Computed values

Calculations on TaOsGe (space group Pnma) with DFT (r2SCAN) yield a volume per atom of 15.5 Å3/atom.

Calculations on rutile-type iridium oxide (under 6 GPa) with PET-OMAD-S (machine-learned potential) yield an elastic constant C44 of 114.0 GPa and a ν_H of 0.361.

Calculations on YScGaN₃ (space group P3m1, trigonal) with DFT-PBEsol yield a softest optical mode frequency at q = 0 (negative if unstable) of 94.27 cm⁻¹, a one-third of the trace of the high-frequency dielectric tensor of 9.759 and a direction-averaged n(0) of 3.124.

Calculations on InGaMgO4 (space group R3m) (-3% biaxial strain in the (0001) plane) with DFT-PBEsol yield a static k value of 9.7.

With r2SCAN+rVV10, we obtain for ZnGaON (space group P3m1, trigonal) a mass density of 5.98 g/cm³ and an E_coh per atom of 4.29 eV atom⁻¹.

Calculations on a sheet of orthorhombic GeS (space group Pnma) (1 layer) with DFT (LDA) (remark: doubtful: it relaxed to a cell whose proportions differ from the given one's by over 8%) yield a cleavage energy of 0.60 J/m^2.

Calculations on Y₅Al₂Sb (space group Cmcm, orthorhombic) with DFT (r2SCAN) yield a formation energy of -0.64 eV atom⁻¹.

With DD-RSH-CAM with spin-orbit coupling, we obtain for ordered Rb₀.₅Na₀.₅Br (space group R3̄m, rhombohedral) a calculated bandgap energy of 7.27 eV.